Simulation summary

Q: What does r²SCAN + spin-orbit coupling give for electron carriers in Mg2Te3O8 (C2/c, #15)?
A: The Seebeck coefficient at 900 K (doping 1e+18 per cm³) is -769 μV/K, the Seebeck coefficient at 900 K (doping 1e+19 per cm³) is -571 μV/K, the Seebeck coefficient at 900 K (doping 1e+20 per cm³) is -372 μV/K and the Seebeck coefficient at 900 K (doping 1e+21 per cm³) is -174 μV/K.

Task: estimate the r²SCAN + spin-orbit coupling result for holes in BaGa4O7 (Pmn21).
Answer: Seebeck coefficient at 900 K (doping 1e+18 per cm³) 805 μV/K, Seebeck coefficient at 900 K (doping 1e+19 per cm³) 607 μV/K, Seebeck coefficient at 900 K (doping 1e+20 per cm³) 409 μV/K and Seebeck coefficient at 900 K (doping 1e+21 per cm³) 212 μV/K